Simulation summary

With r2SCAN meta-GGA, we obtain for BiRh2BaSb (P2_1/m, monoclinic) a R(450 nm) of 36 %, a R(550 nm) of 48 %, a R(633 nm) of 51 % and a R(650 nm) of 52 %. With r2SCAN meta-GGA, we obtain for La6C2NS3 (C2/m, monoclinic) a R(450 nm) of 23 %, a R(550 nm) of 21 %, a R(633 nm) of 22 % and a R(650 nm) of 22 %. With r²SCAN+rVV10, we obtain for TaTe3 (P21/m) a R(450 nm) of 42 %, a R(550 nm) of 44 %, a R(633 nm) of 46 % and a R(650 nm) of 45 %. With r2SCAN meta-GGA, we obtain for Au5Ga (P21/m) a R(450 nm) of 57 %, a R(550 nm) of 73 %, a R(633 nm) of 77 % and a R(650 nm) of 78 %.